KB₂SbO₆ [#148] by SCAN → effective mass of electrons 0.78 m_0
rubidium manganese iron chloride Rb₂MnFeCl₆ [#71] by r2SCAN+U+rVV10 → effective mass of electrons 3.50 m_0
LuOBr [#59] by HLE17 → effective mass of electrons 1.40 m_0
MgLaLuO4 [Aem2], at 4 GPa by SCAN → effective mass of electrons 1.17 m_0
KSb₄F₁₃ [#82] by r2SCAN meta-GGA → effective mass of electrons 2.00 m_0
potassium iron gallium fluoride KFeGaF₆ [#15] by r2SCAN+U → effective mass of electrons 0.60 m_0
RaCa₂(CO₃)₂F₂ [#63] by r2SCAN meta-GGA → effective mass of electrons 1.70 m_0
C₁₆H₄Cl₄N₄ [#2], at 1 GPa by rVV10 → effective mass of electrons 2.19 m_0
CsYCoS3 [Cmcm] by r2SCAN+rVV10 → effective mass of electrons 3.30 m_0
K4Ce3ScS8 [R-3m] by r2SCAN+rVV10 → effective mass of electrons 0.86 m_0
AgGaP₂S₆ [#5] by HSE06+D3(BJ) → effective mass of electrons 0.37 m_0
thallium cobalt oxide TlCo₃O₆ [#12] by r2SCAN+U → effective mass of electrons 1.00 m_0
cesium sodium zirconium bromide Cs₂NaZrBr₆ [#225] by r2SCAN+rVV10 → effective mass of electrons 3.30 m_0
gold iridium sulfide AuIrS₂ [#15] by r2SCAN meta-GGA → effective mass of electrons 0.37 m_0
SrAl2Se4 [Cccm] by r2SCAN+rVV10 → effective mass of electrons 0.58 m_0
La3MoO7 [P212121] by r2SCAN+U → effective mass of electrons 6.70 m_0
BaAl2P2 [P21/m] by r2SCAN meta-GGA → effective mass of electrons 0.40 m_0
silver uranium fluoride Ag₂UF₆ [#189] by PBEsol+U → effective mass of electrons 0.50 m_0
copper cobalt zirconium sulfide CuCoZrS₄ [#74] by r2SCAN meta-GGA → effective mass of electrons 0.80 m_0
Cu₂CdSiSe₃Te [#8] by r2SCAN meta-GGA → effective mass of electrons 0.10 m_0
Ge3S2Se [Cmcm] by optB88-vdW → effective mass of electrons 0.18 m_0
Mg₂I₃Br [#12] by r2SCAN+rVV10 → effective mass of electrons 0.46 m_0
Al2(Se2O5)(SeO3)2 [Pc] by r2SCAN meta-GGA → effective mass of electrons 7.90 m_0
CuPS [#62] by HSE06 with spin–orbit coupling → effective mass of electrons 0.43 m_0
4H-SiC, +3.6% shear strain between [1-100] and [0001] by rMGGAC → effective mass of electrons 0.35 m_0 [expt.: unstrained SiC (4H, P63mc): electron mass = 0.36 m_e (conductivity)]
K2NiF4-type Ca₂GeO₄ [#139], -0.75% biaxial strain in the (001) plane by DFT (PBEsol) → effective mass of electrons 0.44 m_0
Mn2Ta2O7 [C2/m] by r2SCAN meta-GGA (remark: not the ground state) → effective mass of electrons 1.67 m_0
C₁₉H₁₆O₂ [#2] by r2SCAN+rVV10 → effective mass of electrons 4.90 m_0
yttrium molybdenum oxide Y₂MoO₆ [#142] by r2SCAN meta-GGA → effective mass of electrons 4.50 m_0
ZnSb₂SeSCl₂ [#8] by DFT (PBEsol) → effective mass of electrons 0.29 m_0
C₄H₉NO₃ [#19] by r2SCAN+rVV10 → effective mass of electrons 12.00 m_0
lithium chromium bromide Li₂CrBr₄ [#12], +1.6% biaxial strain in the (010) plane by HSE06 hybrid DFT → effective mass of electrons 1.66 m_0